DFT results

With HSE06 hybrid DFT, we obtain for a V_P center in ZnGeAsP (Cc) an E(+/0) - E_VBM of 0.51 eV, an E_CBM - E(+/0) of 1.10 eV, an E(0/-) - E_VBM of 0.79 eV, an E_CBM - E(0/-) of 0.82 eV, an E(-/3-) - E_VBM of 1.60 eV and an E_CBM - E(-/3-) of 0.01 eV.